{"formula": "orthorhombic Cs3TaS4", "sg": "Pnma", "xc": "r2SCAN+rVV10", "energy above hull [meV/atom]": 0.0, "cohesive energy [eV/atom]": 4.42, "density [g/cm³]": 4.16, "formation energy with spin-orbit coupling [eV/atom]": -1.549}
{"formula": "Ba6Sr2Ca", "sg": "P21/m", "xc": "r2SCAN", "energy above hull [meV/atom]": 0.0, "cohesive energy [eV/atom]": 2.04, "density [g/cm³]": 3.12}
{"formula": "Rb3Cu3P2", "sg": "R-3m", "xc": "r2SCAN+rVV10", "energy above hull [meV/atom]": 0.0, "cohesive energy [eV/atom]": 3.12, "density [g/cm³]": 4.23}
{"formula": "KLiTe", "sg": "P4/nmm", "xc": "r2SCAN+rVV10", "energy above hull [meV/atom]": 0.0, "cohesive energy [eV/atom]": 2.94, "density [g/cm³]": 3.27, "formation energy with spin-orbit coupling [eV/atom]": -1.254}